DFT results

- W$_2$NbTa$_3$C$_3$ (P3m1): HISS unit-cell volume 118.3 Å³, number of atoms in the cell 9
- AlInSb$_2$ (P3m1): PET-MAD-S 1.6 (machine-learned potential) cell volume 128.5 Å³, number of atoms in the cell 4, volume per atom 32.12 Å³